Simulation summary

C22H2F10O2Se3 (P-1) | HSE06+D3(BJ) (remark: doubtful: the cell isn't fully relaxed; without LO-TO splitting) | highest-frequency Γ mode without LO–TO splitting 3240 cm^-1
monoclinic ScYGe$_{2}$O$_{7}$ (#5) | r²SCAN | k²_max (thickness-shear mode) 33.2 % | maximum e$_{31}$,f 1.64 C m⁻² | energy-harvesting figure of merit FOM_max 20.9 GPa
rhombohedral Sr$_{6}$CaHfB$_{6}$O$_{18}$ (#148), interstitial H (H$_\text{i}$), in the growth that favours it most | r2SCAN with HSE06 band edges | defect formation enthalpy with the Fermi energy at midgap 1.56 eV
rhombohedral Ba$_{4}$N$_{2}$HBr (#166) | r2SCAN+D3(BJ)-ATM | heat of formation -1.13 eV/atom
orthorhombic BaBiO$_{4}$B (#62), at 300 K | r²SCAN | cutoff frequency for 50% of the phonon heat transport in 100 nm grains 49 cm^-1 | cutoff frequency for 90% of the phonon heat transport in 100 nm grains 199 cm^-1
monoclinic CeK$_{2}$Si$_{6}$O$_{15}$ (#15) | r²SCAN | average QTAIM atomic volume of K 20.1 Å^3 | average QTAIM atomic volume of Ce 15.9 Å^3 | average QTAIM atomic volume of Si 2.8 Å^3 | average QTAIM atomic volume of O 17.7 Å^3
ε-GaSe (0001) covered by cubic CaO (100) | r2SCAN+rVV10 | ideal work of separation (W$_{sep}$) 0.352 J/m^2 | minimum distance across the interface d$_{min}$ 3.24 Å | interface dipole barrier -0.0936 eV
cubic AlIrTiMg (#216) | r²SCAN | cell parameter a 6.214 Å | density 8.066 g cm⁻³ | average nearest-neighbor distance 2.691 Å | shortest Al–neighbor distance in the first coordination shell 2.691 Å | longest Al–X distance (X = first-shell neighbor) 2.691 Å
monoclinic WSb$_{2}$O$_{6}$ (#4) | r²SCAN | elastic tensor component C$_{11}$ 141 GPa | elastic tensor component C$_{12}$ 21.3 GPa | elastic tensor component C$_{13}$ 14.2 GPa | elastic tensor component C$_{22}$ 82.9 GPa | elastic tensor component C$_{23}$ 38.7 GPa | elastic tensor component C$_{33}$ 126 GPa
orthorhombic CoCuSiS$_{4}$ (#74) | r²SCAN | elastic tensor component C$_{11}$ 214 GPa | elastic tensor component C$_{12}$ 51.0 GPa | elastic tensor component C$_{13}$ 83.2 GPa | elastic tensor component C$_{22}$ 218 GPa | elastic tensor component C$_{23}$ 78.3 GPa | elastic tensor component C$_{33}$ 190 GPa
triclinic FeCO$_{5}$ (#1) | r2SCAN+U+rVV10 | elastic tensor component C$_{11}$ 101 GPa | elastic tensor component C$_{12}$ 74.9 GPa | elastic tensor component C$_{13}$ 36.1 GPa | elastic tensor component C$_{22}$ 184 GPa | elastic tensor component C$_{23}$ 17.2 GPa | elastic tensor component C$_{33}$ 79.7 GPa
triclinic Ba$_{2}$Cu$_{7}$As$_{6}$O$_{24}$ (#2) | r²SCAN | Ba a-axis RMS displacement at 298 K 0.092 Å | √⟨u_b²⟩ of Ba at 298 K 0.104 Å | rms vibrational amplitude of barium in the c direction at 298 K 0.079 Å | Cu a-axis RMS displacement at 298 K 0.090 Å | √⟨u_b²⟩ of Cu at 298 K 0.107 Å | rms vibrational amplitude of copper in the c direction at 298 K 0.086 Å
orthorhombic CrTaTi (#74) | r²SCAN | abs. cross section per particle volume (small sphere in water, 400–700 nm) 11 μm²/μm³ | abs. cross section per particle volume (small sphere in water, 700–1350 nm) 3.3 μm²/μm³
monoclinic AlInSc$_{2}$N$_{4}$ (#10), +3.6% uniaxial strain along [100] | evGW0@PBEsol | calculated minimum direct energy gap 2.993 eV
hexagonal GST124, neutral Sb monovacancy (V$_\text{Sb}$), Sb-rich | r2SCAN+rVV10 | defect formation energy (no ionic relaxation) 1.00 eV
CrVO4-type vanadium(III) phosphate (#63) | r2SCAN+U | vib. free energy (50 K) 95 meV/atom | vib. free energy (100 K) 94 meV/atom | vib. free energy (200 K) 89 meV/atom | vib. free energy (298 K) 78 meV/atom | vib. free energy (600 K) 13 meV/atom | vib. free energy (1000 K) -123 meV/atom
monoclinic Cr$_{7}$Se$_{8}$ (#12) | r²SCAN | free-carrier plasma frequency 1.84 eV | RMS Fermi velocity 2.63 ×10⁵ m/s | ρ$_{0}$ × λ 42.8 ×10⁻¹⁶ Ω m² | plasma frequency along the direction where it is lowest 1.62 eV | largest principal plasma frequency 2.13 eV | ρ × λ (best axis) 32.9 ×10⁻¹⁶ Ω m²
Cs2HfCl8 (C2/m) | r2SCAN+rVV10 shifted to the HSE06 gap | n(0) 1.74 | high-frequency dielectric constant ε$_{∞}$ 3.02 | n at 589 nm 1.78 | Δn(λ → ∞) 0.187 | optical birefringence at 589 nm 0.224 | V$_{d}$ 26
monoclinic NiGeS$_{3}$ (#12), electrons | r2SCAN + spin-orbit coupling (remark: The undoped crystal's own electrons and holes change the coefficient by 10 μV/K or more up to 10¹⁸ per cm³ at 900 K, and the second set's often at heavier doping and lower temperature too. Those values hang on the gap, and on giving electrons and holes the same relaxation time. r2SCAN usually makes a gap too narrow) | thermoelectric power (TEP) at 600 K with doping of 1e+18 per cubic centimetre -654 μV K⁻¹ | thermoelectric power (TEP) at 600 K with doping of 1e+19 per cubic centimetre -457 μV K⁻¹ | thermoelectric power (TEP) at 600 K with doping of 1e+20 per cubic centimetre -268 μV K⁻¹ | thermoelectric power (TEP) at 600 K with doping of 1e+21 per cubic centimetre -126 μV K⁻¹
monoclinic SnAgF$_{5}$ (#15), (1 0 0) surface plane, outermost layer F, subsurface F and AgSnF, from the bulk band edges | r²SCAN | surface ionization potential (IP) 7.83 eV
trigonal Cd$_{2}$AgY$_{3}$ (#164) | SCAN | calculated band-gap energy 0.00 eV
tetragonal AlRbTe$_{2}$ (#140) | HSE06 | calculated band-gap energy 2.61 eV
triclinic Ag$_{2}$CuN$_{4}$O$_{12}$ (#2), (1 0 0) surface plane, outermost layer half a plane of O, subsurface NO (out of NO$_{3}$) and O, from the bulk band edges | r²SCAN | CBM depth below vacuum 5.93 eV
beta1-Cu3Al (Fm-3m), +1.5% uniaxial strain along [111], other dimensions held | r²SCAN | wavenumber of the lowest-lying optical phonon at the Brillouin zone centre (negative if imaginary) 151.4 cm^-1